rhombohedral MgLa2TaO6 in R-3; DFT-r2SCAN (remark: doubtful: a missing or small moment may come from starting with too little spin, or none); heat of formation -3.38 eV per atom
orthorhombic Y5Sb4S in Immm; r2SCAN+rVV10; heat of formation -1.56 eV per atom
rhombohedral Y2Rh3Si in R-3m; DFT-r2SCAN; heat of formation -1.01 eV per atom
tetragonal BaLaB12 in P4/mmm; DFT-r2SCAN; heat of formation -0.57 eV per atom
trigonal YLuTa2N4 in P-3m1, 1/1 SL; MACE-MPA-0 (machine-learned potential); heat of formation -1.58 eV per atom
Zr2TiNi in P4mm; MACE-MPA-0 (machine-learned potential); heat of formation -0.17 eV per atom
rhombohedral Sc4Pd2AuZn in R-3m; DFT-r2SCAN; heat of formation -0.76 eV per atom
tetragonal Fe2PtPdNi2 in P4/mmm; DFT-r2SCAN; heat of formation -0.09 eV per atom
Sc3Mg2Ru in Cmmm; DFT-r2SCAN; heat of formation -0.29 eV per atom
monoclinic Cr3Se2S2 in C2/m; DFT-r2SCAN; heat of formation -0.92 eV per atom
Sr2Ag7 in Cmcm; DFT-r2SCAN; heat of formation -0.20 eV per atom
triclinic KLi2Pb2Cl8 in P-1; DFT-PBEsol; heat of formation -1.36 eV per atom
RbLiSr2I6 in R3; r2SCAN+rVV10; heat of formation -1.74 eV per atom
monoclinic RbInS2 in C2/c; r2SCANh; heat of formation -1.20 eV per atom
monoclinic Tl3U2PuSe6 in C2/m; r2SCAN+rVV10; heat of formation -1.27 eV per atom
triclinic V2MoSe6 in P-1; PET-OMat-S (machine-learned potential) (remark: doubtful: it includes the strain energy of another functional's geometry); heat of formation -0.62 eV per atom
trigonal Mg2Hf(CN2)N2 in P-3m1; DFT-r2SCAN; heat of formation -1.20 eV per atom
triclinic In2Mo5O10 in P-1; DFT-r2SCAN; heat of formation -1.77 eV per atom
ZnGaAl4 in Cmcm; DFT-r2SCAN; heat of formation 0.09 eV per atom
monoclinic AgGa4Al5 in C2/m; DFT-r2SCAN; heat of formation 0.07 eV per atom
TlInSn2Br6 in R3; r2SCAN+rVV10; heat of formation -0.81 eV per atom
cubic aluminum in P4132; DFT-r2SCAN; heat of formation 0.08 eV per atom
triclinic KSbSe2 in P-1; DFT-PBE; heat of formation -0.71 eV per atom
orthorhombic Cs2NaSbS4 in Fddd; r2SCAN+rVV10; heat of formation -0.99 eV per atom